Calculated properties

UPdAu$_4$ (F$\bar{4}$3m) by SevenNet-l3i5 (machine-learned potential) → conventional cell volume (24 atoms) 479.4 Å³
Li2MgZrS4 (P2/m) by PET-MAD-S 1.6 (machine-learned potential) → unit cell volume (8 atoms) 143.2 Å³
ScYN$_2$ (P4/nmm) by r2SCAN meta-GGA → conventional cell volume 105.4 Å³, number of atoms in the cell 8
Tl$_4$ClBr$_3$ (Cmmm) by DFT (PBE) → volume of the unit cell 514.5 Å³, number of atoms in the cell 16
Ca$_3$Mg$_2$Ga$_4$ (C2/m) by r2SCAN meta-GGA → unit cell volume (Z = 2) 432.4 Å³, volume per atom 24.02 Å³
K2Mg5Sn3 (I4/mmm) by DFT (PBEsol) → cell volume V 567.2 Å³, number of formula units Z 2
Gd$_2$O (Pn$\bar{3}$m) by r2SCAN meta-GGA → cell volume V 148.7 Å³, number of formula units Z 2, volume per atom 24.79 Å³
LuSnO (P4/nmm) by BLYP → unit-cell volume 123.8 Å³, number of atoms in the cell 6, volume per atom 20.64 Å³